Task: estimate the PET-OMat-S (machine-learned potential) result for ZrPdAuPb in F-43m, cubic (remark: without LO-TO splitting).
Answer: highest zone-center phonon frequency 112 cm-1

Q: What does r²SCAN+rVV10 give for ScB12(111) on top of AlN(10-10), lattice match 2?
A: The shortest distance across is 1.51 Å.

Experiment gives CuGaS2 (I-42d) a refractive index of 2.67 (chalcopyrite).
Q: What does mBJ give for chalcopyrite CuGaS2 in I-42d?
A: The onset of strong absorption (10 per μm) is 2.662 eV, the reflectance at 589 nm is 21.95 %, the refractive index at 589 nm is 2.758, the extinction coefficient at 589 nm is 0.114, the refractive index at 193 nm is 2.510 and the extinction coefficient at 193 nm is 1.669.

Task: estimate the DFT (r2SCAN) result for YInTiO5 in Pnma, orthorhombic.
Answer: computed least direct gap 3.65 eV

Q: What does DFT (r2SCAN) give for Sr2GaSi3 in Pmm2, orthorhombic?
A: The interband ε2 (3 eV) is 13 and the interband ε2 (5 eV) is 8.0.

Task: estimate the PET-OMat (a learned potential that was trained on PBE), at its own relaxed structure and not DFT's result for half-Heusler TiNiSn in F-43m.
Answer: formation energy -0.54 eV/atom

Q: What does DFT (r2SCAN) give for ordered AgGaTe0.5S1.5 in C2, monoclinic (remark: signs depend on the cell's orientation)?
A: The second-harmonic coefficient (d23) is 31.6 pm/V, the second-harmonic coefficient (d14) is 25.0 pm/V, the second-harmonic coefficient (d22) is 20.2 pm/V and the second-harmonic coefficient (d16) is -4.12 pm/V.

Task: estimate the r²SCAN+rVV10 with HSE06 band edges result for Va_H in C9H6CrO3 in P2_1/m, monoclinic (4f (0.47, 0.14, 0.86), μ_i fixed by equilibrium with the decomposition products) (remark: further charges may be stable).
Answer: formation energy with Fermi level at valence band top (charge 0) 2.36 eV and formation energy with Fermi level at valence band top (charge -1) 5.04 eV